Calculations on a native Y interstitial in InY$_{3}$O$_{6}$ [R$\bar{3}$, No. 148] with DD-RSH-CAM (remark: further charges may be stable) yield a transition level above valence band (+3/+1) of 4.07 eV and a transition level below conduction band (+3/+1) of 2.51 eV. With HSE06, we obtain for a vanadium dopant on a Sr site in Sr$_{3}$BaF$_{8}$ [Pm$\bar{3}$m, No. 221] a transition level above valence band (+3/+2) of 0.73 eV, a transition level below conduction band (+3/+2) of 7.89 eV, a transition level above valence band (+2/+1) of 2.32 eV, a transition level below conduction band (+2/+1) of 6.30 eV, a transition level above valence band (+1/0) of 5.34 eV and a transition level below conduction band (+1/0) of 3.28 eV. With r2SCAN with HSE06 band edges, we obtain for a native Bi interstitial in MgBi$_{2}$O$_{4}$ [C2/m, No. 12] a transition level above valence band (+3/-1) of 2.51 eV and a transition level below conduction band (+3/-1) of 0.72 eV. Calculations on interstitial Co in amorphous HfAl2O5 (mean over sites) with HSE06 (remark: this method failed its lab check; a learned potential made the glass; often metastable) yield a transition level above valence band (+4/+3) of -0.08 eV and a transition level below conduction band (+4/+3) of 5.81 eV.